DFT results

DEVSIM, from AMSET on HSE06's bands gives cubic AsGa (carriers: electrons, level: amset-hse06, length: 16, thickness: 5, oxide: 1, gates: 2, supply: 0.7, off: -8) an on-current of the n-type transistor of 1471 μA/μm.

r2SCAN gives Ca12Ag6Al (space group Im-3) an electrons per atom (filled shells, Ag 4d) of 9.9, a band centre from the Fermi level (filled shells, Ag 4d) of -5.12 eV, an electrons per atom (filled shells, Al 3p) of 3.7 and a band centre from the Fermi level (filled shells, Al 3p) of -1.00 eV.

r2SCAN gives Fe4Sb12Sn (space group Im-3, no. 204) a sizes of spin moments (with spin-orbit coupling, Fe) of 1.74 μB.

r2SCAN and PBEsol+U predicts that Fe2OTe3Zn2 (space group P-4m2, no. 115) has a static dielectric constant of 18.5.

r2SCAN+rVV10 gives CuVO(SeO3)2 (space group P21/c) an electron effective mass of 13.00 m_e.

MS0 gives the point defect V_Pd^{×} in IrMg6Pd2 (space group P-3m1, no. 164) (36-site supercell, all Δμ = 0 relative to the elemental phases) (remark: doubtful: it includes the strain energy of another functional's geometry) a formation energy of 2.22 eV.

r2SCAN+SOC predicts that Hg4SSe2Te (space group I-42m, no. 121) (remark: The undoped crystal's own electrons and holes change the coefficient by 10 μV/K or more up to 10¹⁹ per cm³ at 300 K, up to 10²⁰ at 600 K and up to 10²⁰ at 900 K, and the second set's often at heavier doping and lower temperature too. Those values, of which some even have their sign reversed, hang on the gap, and on giving electrons and holes the same relaxation time. r2SCAN usually makes a gap too narrow. HSE06 gives these bands a gap of 0.03 eV) has a undoped Seebeck coefficient with scattering by density of states (300 K) of -110 μV/K, a undoped Seebeck coefficient with scattering by density of states (600 K) of -87 μV/K and a undoped Seebeck coefficient with scattering by density of states (900 K) of -75 μV/K.

r2SCAN gives AgGa9Y2 (space group P4/mmm, no. 123) a colour CIELAB (L*) of 88, a colour CIELAB (a*) of -1, a colour CIELAB (b*) of -1 and a colour CIELAB (C*) of 1.

HSE06, on the structure from HSEsol, of the electrons alone, at long wavelengths predicts that O4PoTi (space group Cmc21, no. 36) has a refractive index in HSE06 of 2.359 and a birefringence in HSE06 of 0.070.

r2SCAN shifted to the HSE06 gap gives LiPbGaF6 (space group P312) a refractive index at 589 nm (across c) of 1.59 and a refractive index at 589 nm (along c) of 1.60.

r2SCAN predicts that AgCa2Sb (space group Fm-3m, no. 225) has a lowest optical phonon at the zone centre (negative if imaginary) of 62.64 cm⁻¹.

PBEsol predicts that IrRhV (space group P63/mmc, no. 194) has a lowest optical phonon at the zone centre (negative if imaginary) of 111.8 cm⁻¹.

r2SCAN gives SrAg2GaSn (space group I4mm) a bulk modulus of 60 GPa.

HSE06 predicts that the point defect Ni_Al in a-Al40O60 (at.%) (mean across sites) (remark: this method missed its lab check; a learned potential made the glass) has a vertical level above valence band (charge +1 to 0) of 1.88 eV, a vertical level below conduction band (charge +1 to 0) of 3.61 eV, a vertical level above valence band (charge 0 to -1) of 3.12 eV, a vertical level below conduction band (charge 0 to -1) of 2.34 eV, a vertical level above valence band (charge -1 to 0) of 0.27 eV and a vertical level below conduction band (charge -1 to 0) of 5.20 eV.

r2SCAN+SOC gives holes in CdInPSe (space group R3m) (remark: The undoped crystal's own electrons and holes change the coefficient by 10 μV/K or more up to 10¹⁸ per cm³ at 900 K, and the second set's often at heavier doping and lower temperature too. Those values hang on the gap, and on giving electrons and holes the same relaxation time. r2SCAN usually makes a gap too narrow. HSE06 gives these bands a gap of 1.29 eV) a highest power factor over relaxation time (with a coefficient of at least 100 microvolt per K, 300 K) of 8.5 ×10¹⁰ W/(m K² s).

HSE06 predicts that AuCuIn2Te4 (space group I-42m, no. 121) has a calculated band gap of 0.45 eV.

MS1 predicts that Hg4Se3Te (space group R-3m, no. 166) (remark: doubtful) has a density of states within about 0.2 eV of the Fermi level of 0.458 states/eV per atom.

r2SCAN with HSE06 band edges predicts that the point defect Ga_Sn in spinel N4Sn3 (space group Fd-3m, no. 227) (site 8a: 0.12 0.12 0.12) has a unpaired electrons (charge +3) of 2 and a unpaired electrons (charge -1) of 0.00.

r2SCAN predicts that Ba2Li7 (space group R-3m, no. 166) has an electrons outside the atoms per formula unit of 7.12.

r2SCAN+rVV10 gives Se5TeY4 (space group C2/m, no. 12) a mean phonon frequency (Y) of 139 cm-1, a mean phonon frequency (Te) of 113 cm-1 and a mean phonon frequency (Se) of 130 cm-1.

r2SCAN gives Ni7V3 (space group C2/m, no. 12) a states at the Fermi level per eV per atom of its element (V 3d) of 0.96 and a states at the Fermi level per eV per atom of its element (Ni 3d) of 0.42.

r2SCAN+rVV10 predicts that YAlC (space group Cmcm) has a field gradient Vzz (Y) of -11.3 ×10²¹ V/m², a field gradient's asymmetry (Y) of 0.26, a field gradient Vzz (Al) of 2.35 ×10²¹ V/m², a field gradient's asymmetry (Al) of 0.05, a quadrupole coupling size (Al) of 8.35 MHz and a highest NQR line (Al) of 2.50 MHz.

r2SCAN+SOC gives CaGaGeNSr (space group P21/m, no. 11) (remark: The undoped crystal's own electrons and holes change the coefficient by 10 μV/K or more up to 10¹⁸ per cm³ at 300 K, up to 10¹⁹ at 600 K and up to 10²⁰ at 900 K, and the second set's often at heavier doping and lower temperature too. Those values hang on the gap, and on giving electrons and holes the same relaxation time. r2SCAN usually makes a gap too narrow. HSE06 gives these bands a gap of 0.49 eV) a undoped conductivity over relaxation time (best conducting, 300 K) of 0.22 ×10¹⁸ per Ω m s, a undoped conductivity over relaxation time (best conducting, 600 K) of 3.7 ×10¹⁸ per Ω m s, a undoped conductivity over relaxation time (best conducting, 900 K) of 12 ×10¹⁸ per Ω m s, a undoped conductivity over relaxation time (second, 300 K) of 0.040 ×10¹⁸ per Ω m s, a undoped conductivity over relaxation time (second, 600 K) of 0.61 ×10¹⁸ per Ω m s and a undoped conductivity over relaxation time (second, 900 K) of 1.8 ×10¹⁸ per Ω m s.

r2SCAN+U gives CrNiO5P (space group C2/c, no. 15) an elastic constant (C46) of 3.7 GPa.

r2SCAN gives B14MgY (space group Imma, no. 74) a colour CIELAB (L*) of 57, a colour CIELAB (a*) of -2, a colour CIELAB (b*) of -8 and a colour CIELAB (C*) of 9.

r2SCAN+rVV10 with HSE06 band edges gives pyrochlore Lu2Sn2O7 (110) deposited on cubic Ge (110) a valence offset (film less substrate) of -3.44 eV and a conduction offset (film less substrate) of 0.34 eV.

r2SCAN+rVV10 with HSE06 band edges predicts that the point defect V_S in Mo2SSe3 (space group P3m1, no. 156) has a transition level above valence band (0/-1) of 0.87 eV and a transition level below conduction band (0/-1) of 0.35 eV.

r2SCAN gives ScZr4N5 (space group I4/m) a nearest neighbours (Sc–N) of 2.26 Å and a nearest neighbours (Zr–N) of 2.27 Å.

r2SCAN+rVV10 gives body-centered tetragonal In (101) on tetragonal CuInSe2 (101) a shortest distance across of 2.77 Å and an interface dipole of -0.91 eV.

HSE06 predicts that a Li_Zn-Cu_Zn pair in wurtzite OZn (space group P63mc, no. 186) (remark: a level of Li_Zn(0) may be missing; Li_Zn probably holds its hole too weakly here) has a binding energy (positive if they attract) (Fermi level at the valence band's top) of 0.44 eV and a binding energy (positive if they attract) (between neutral defects) of 0.64 eV.

r2SCAN predicts that Ag2AlO4Sc (space group P2/c, no. 13) (superlattice with 2/2 periodicity) has a volume of 12.3 Å³/atom.

r2SCAN predicts that a neutral In vacancy in SrPdIn4 (space group Cmcm) (site 4c at 0 0.57 0.25, In-rich) has a unrelaxed formation energy of 1.16 eV and a change of net moment of 0.0 μB.